formula & space group & case & method & remark & result \\
\hline
NbSc$_{2}$LiN$_{4}$ & Fmm2, #42 & neutral lithium vacancy, 32-atom supercell & HSE06 hybrid DFT & - & calculated largest energy gap near the Fermi level 0.947 eV; calculated ε(lowest unoccupied) − ε(highest occupied) 0.000 eV \\
C12H20N14Ni & P-1 & - & r2SCAN+rVV10 & - & hole effective mass at 4° from [101] 2.1 m_e; hole effective mass at 15° from [10−1] 12 m_e; hole effective mass at 11° from the normal to the ac plane 36 m_e \\
BaAgSb & P63/mmc & holes & HSE06 + spin-orbit coupling & - & S (300 K, doping 1e+18 cm⁻³) 238 uV/K; S (300 K, doping 1e+19 cm⁻³) 88 uV/K; S (300 K, doping 1e+20 cm⁻³) 39 uV/K \\
IrPdFeO$_{6}$ & P-31c, #163 & - & r2SCAN+U & - & incompressibility 189 GPa \\
Ti4Zn5 & I4/mmm & - & r2SCAN meta-GGA & - & volume per atom 15 Å3/atom \\
GaCuFe$_{2}$ & P4/mmm, #123 & - & r2SCAN meta-GGA & - & Ga 4p orbital occupancy per atom 2.7; centre of gravity of the occupied Ga 4p states with respect to the Fermi energy -4.04 eV \\
NpNa$_{2}$SbTe$_{4}$ & P2/m, #10 & - & HSE06 hybrid DFT & - & calculated bandgap energy 1.4 eV \\
OsCuBa$_{2}$O$_{6}$ & I4/mmm, #139 & - & HSE06 hybrid DFT & - & calculated bandgap energy 0.8 eV \\
NH4ScAs2O7 & P21/c & H vacancy, site 4e at 0.3 0.2 0.12 & DD-RSH-CAM & further charges may be stable; The perfect crystal gains by a distortion that a defect or a carrier set off in another calculation, so it is probably unstable at 0 K, and these numbers are for the undistorted form & (0/-) CTL above the VBM 4.26 eV; (0/-) CTL below the CBM 4.26 eV \\
BiMnO4 & I41md & - & r2SCAN+U & - & plasma energy ħω_p 1.51 eV; square root of the mean-square Fermi velocity 2.83 ×10⁵ m/s; ρλ 73.1 ×10⁻¹⁶ Ω m²; lowest free-carrier plasma energy 1.42 eV; highest plasma frequency ω$_{p}$ in any direction 1.69 eV; product of bulk resistivity and mean free path (ρ$_{0λ}$) along the optimal axis 66.7 ×10⁻¹⁶ Ω m² \\
BaSi$_{6}$ON$_{8}$ & Imm2, #44 & nitrogen vacancy, Wyckoff position 4c at (0.23, 0, 0.44) & r2SCAN with HSE06 band edges & further charges may be stable & (2-/3-) CTL above the VBM 5.38 eV; (2-/3-) CTL below the CBM 0.25 eV \\
InNi$_{9}$Y$_{2}$ & Cmmm, #65 & - & r2SCAN meta-GGA & - & T$_{MF}$ 144 K; Curie–Weiss temperature 138 K; total magnon bandwidth W$_{mag}$ 448 meV \\